orthorhombic BeCs2Se2 [Cmmm, #65] by r2SCAN+rVV10 => electron mass (along a) 0.45 m_e, electron mass (along c) 0.52 m_e, electron mass (along b) 0.90 m_e
YBiNi2O6 [R3] by r2SCAN+U => net magnetic moment 0.00 μB per atom